crystal & symmetry & case & theory & remark & result & experiment \\
\hline
ordered Zn$_{0.8}$Hg$_{0.2}$Te & R3m, #160 & same cell size and shape as Cd$_4$HgTe$_5$ & MACE-MPA-0 (machine-learned potential) & without LO-TO splitting & highest optical phonon frequency at Γ 141 cm^-1 & - \\
CoGa3 & Pnma & - & r2SCAN meta-GGA & - & theoretical electronic band gap 0.00 eV & CoGa3 (tetragonal, P42/mnm): band gap 0 eV (a metal, no gap) \\
CaCuO2 & P4/mmm & -1.5% uniaxial strain along [110] & PET-MAD-S 1.6 (machine-learned potential) & - & lowest zone-center optical phonon frequency (negative if imaginary) 109.4 cm^-1 & - \\
monolayer PdSe2 on Cu(100) & - & - & r2SCAN+rVV10 & the sheet didn't stay whole & unrelaxed W$_{sep}$ 1.977 J/m²; vertical separation d$_z$ at the interface 1.866 Å; work function Φ of the contact 4.592 eV; vacuum-level shift ΔE$_{vac}$ upon sheet adsorption 0.529 eV & - \\
Ag$_5$SbTe$_4$ & C2/m, #12 & - & r2SCAN+rVV10 & metallic, and in good metals electrons carry most of the heat & K/G 3.70; speed of longitudinal sound waves 3.03 km/s; transverse wave speed c$_T$ 1.35 km/s; average elastic wave velocity v$_m$ 1.52 km/s; Debye temperature T$_D$ 154 K; glass limit of κ$_{lat}$ 0.37 W/mK & - \\
InGeS$_3$ & C2/m, #12 & valence-band holes & r2SCAN+SOC & The undoped crystal's own electrons and holes change the coefficient by 10 μV/K or more up to 10¹⁹ per cm³ at 900 K, and the second set's often at heavier doping and lower temperature too. Those values hang on the gap, and on giving electrons and holes the same relaxation time. r2SCAN usually makes a gap too narrow. HSE06 gives these bands a gap of 1.41 eV & S at carrier concentration 1e+18 cm⁻³ and T = 300 K 614 μV K⁻¹; S at carrier concentration 1e+19 cm⁻³ and T = 300 K 416 μV K⁻¹; S at carrier concentration 1e+20 cm⁻³ and T = 300 K 225 μV K⁻¹; S at carrier concentration 1e+21 cm⁻³ and T = 300 K 56 μV K⁻¹ & - \\
hexagonal dysprosium sesquioxide & - & vacancy on the O sublattice (V$_\text{O}$), 1a site at (0, 0, 0) & DD-RSH-CAM & further charges may be stable; 4f levels left out & trap level E$_t$ − E$_v$ (0/+2) 5.24 eV; trap depth E$_c$ − E$_t$ (0/+2) 1.71 eV & - \\
C$_{16}$H$_{12}$MnN$_2$O$_4$ & P-1, #2 & - & r2SCAN+rVV10 & - & modulus of rigidity 11.3 GPa; Young's modulus 30.0 GPa; Poisson ratio 0.32; density 1.78 g/cm3; bulk modulus B 20.1 GPa; universal anisotropy index A^U 7.4 & - \\
Ti(S$_{0.743}$Se$_{0.257}$)$_2$ & P-3m1, #164 & configurationally random alloy & HSE06 hybrid DFT & - & theoretical minimum direct energy gap 1.00 eV & - \\
Ni$_2$ScIn$_2$SnO$_8$ & C2/m, #12 & double counting: following, bands: r2scan, kelvin: 600, wavelength: 5000 & r2SCAN+DMFT at 600 K with no U on the anions, paramagnetic, from the conductivity under 0.5 eV & - & ħω_p (DMFT, σ(ω) integrated from 0 to 0.5 eV) 2.43 eV & - \\
C9H21Bi & Pc & - & r2SCAN+SOC & - & hole-band spin splitting 41 meV; α (VB spin splitting) 0.21 eV Å; magnitude of the conduction-band spin splitting 98 meV; spin-splitting coefficient α$_{CB}$ 0.69 eV Å & - \\
C$_{16}$H$_{16}$Cl$_2$N$_4$O$_6$ & P-1, #2 & - & r2SCAN+rVV10 & - & theoretical electronic band gap 2.73 eV & - \\
BaTe$_3$ (barium tritelluride) & P-42$_1$m, #113 & - & r2SCAN+rVV10 & - & K/G 1.47; speed of longitudinal sound waves 3.01 km/s; transverse wave speed c$_T$ 1.80 km/s; average elastic wave velocity v$_m$ 1.99 km/s; Debye temperature T$_D$ 181 K; glass limit of κ$_{lat}$ 0.34 W/mK & - \\
Ir$_4$Ag$_2$B$_3$ & Amm2, #38 & - & r2SCAN meta-GGA & - & electronic DOS at the Fermi energy 0.30 per eV per atom & - \\
cubic MnO (100)/tetragonal SnO$_2$ (100) junction, lattice match 2 & - & - & r2SCAN+rVV10 & - & work of interfacial separation 1.62 J/m²; shortest interatomic distance across the interface 1.95 Å; interfacial dipole shift -2.79 eV & - \\
Ca$_2$YCu$_2$ & P4/mbm, #127 & - & r2SCAN meta-GGA & - & unscreened plasma frequency 2.81 eV; rms band velocity at the Fermi level 3.56 ×10⁵ m/s; resistivity–mean free path product (ρλ) 24.7 ×10⁻¹⁶ Ω m²; minimum plasma energy ħω_p 2.35 eV; largest intraband plasma frequency 3.55 eV; ρλ along the most favorable axis 17.3 ×10⁻¹⁶ Ω m² & - \\
PtSnSe4 & C2/m & - & r2SCAN+rVV10 & - & elastic constant C$_{11}$ 40.0 GPa; elastic constant C$_{12}$ 19.9 GPa; elastic constant C$_{13}$ 19.4 GPa; elastic constant C$_{22}$ 140 GPa; elastic constant C$_{23}$ 36.6 GPa; elastic constant C$_{33}$ 131 GPa & - \\
Ca$_2$SnO$_4$ (dicalcium stannate) & Pbam, #55 & biaxially strained by +1.5% in the (001) plane & HISS & - & lowest zone-center optical phonon frequency (negative if imaginary) 107.3 cm^-1 & - \\
Cu5ZnGa2 & I4/mmm & - & r2SCAN meta-GGA & - & distance between nearest copper atoms 2.56 Å; d$_{NN}$(Cu–Ga) 2.56 Å; d$_{NN}$(Cu–Zn) 2.56 Å & - \\
YAlF$_6$ & Fm-3m, #225 & - & r2SCAN meta-GGA & - & elastic constant C$_{11}$ 254 GPa; elastic constant C$_{12}$ 23.6 GPa; elastic constant C$_{44}$ 19.9 GPa & - \\
Li$_3$ClI$_2$ & Imm2, #44 & under biaxial strain of +1.5% in the (001) plane, other dimensions fixed & DFT (PBEsol) & - & lowest zone-center optical phonon frequency (negative if imaginary) 43.00 cm^-1; average electronic part of the relative permittivity 3.087; orientationally averaged refractive index in the long-wavelength limit 1.757 & - \\
CaBi6V4O20 & P-1 & V vacancy, site 2i at 0.06 0.27 0.76 & DD-RSH-CAM & - & trap level E$_t$ − E$_v$ (-2/-1) 2.49 eV; trap depth E$_c$ − E$_t$ (-2/-1) 2.47 eV; trap level E$_t$ − E$_v$ (-5/-2) 2.58 eV; trap depth E$_c$ − E$_t$ (-5/-2) 2.37 eV & - \\
InAsS3 & Cmc21 & S vacancy, site 4a at 0 0.08 0.34, in the growth that favours it most & r2SCAN+rVV10 with HSE06 band edges & further charges may be stable & ΔE$_f$(q = +2) with the Fermi energy at the VBM -0.31 eV; ΔE$_f$(q = 0) with the Fermi energy at the VBM 1.68 eV; ΔE$_f$(q = -1) with the Fermi energy at the VBM 2.77 eV; ΔE$_f$(q = -2) with the Fermi energy at the VBM 3.86 eV & - \\
MnNb$_4$Te$_8$ & P6$_3$/mmc, #194 & - & r2SCAN+rVV10 & - & electronic DOS at the Fermi energy 0.28 per eV per atom & - \\
CuPt2O3 & P2/m & - & r2SCAN meta-GGA & - & theoretical electronic band gap 0.00 eV & - \\
Cs$_2$LiRuBr$_6$ & P-3m1, #164 & - & HSE06 hybrid DFT & - & magnitude of the largest Ru magnetic moment within atomic spheres 0.82 Bohr magnetons & - \\
chalcopyrite magnesium germanium diphosphide & - & - & derived from AMSET without the carriers' screening of phonons (r2SCAN's bands fitted to HSE06's, with spin-orbit coupling), and from the phonons' Boltzmann equation (r2SCAN+rVV10) & - & peak p-type ZT at 600 K with the lattice thermal conductivity scaled from 300 K 0.102 & - \\
ordered Sc$_{0.25}$Al$_{0.75}$N & Cm, #8 & - & r2SCAN meta-GGA & signs depend on the cell's orientation & electro-optical coefficient r23 -1.98 pm/V; electro-optical coefficient r42 -1.82 pm/V; electro-optical coefficient r53 -1.06 pm/V; electro-optical coefficient r31 -0.97 pm/V; electro-optical coefficient r11 -0.93 pm/V; electro-optical coefficient r33 0.55 pm/V & - \\
YScPd & P31m, #157 & - & r2SCAN meta-GGA & - & unit-cell parameter a 7.079 Å; lattice parameter c 4.779 Å & - \\
beta-gallium sesquioxide & - & Ga-site Ir (Ir$_\text{Ga}$), 4i site at (0.34, 0, 0.19), under the growth conditions most favorable for the defect & r2SCAN with HSE06 band edges & further charges may be stable & ΔE$_f$(q = +2) with the Fermi energy at the VBM -2.73 eV & - \\
Nb$_3$Ru$_3$Pd$_2$ & Pmmm, #47 & - & r2SCAN meta-GGA & - & bulk modulus K 239 GPa & - \\
Zr$_3$Ni$_4$Bi$_4$ & I-42m, #121 & - & r2SCAN meta-GGA & - & main Raman peak position 222 cm^-1; % of total integrated Raman intensity in the dominant peak 25; Raman scattering efficiency of the most intense mode 2700 ×10⁻⁹ per cm per sr; summed Raman efficiency ΣS_i (all peaks) 11000 ×10⁻⁹ per cm per sr; average high-frequency dielectric constant ε$_∞$ 20.35 & - \\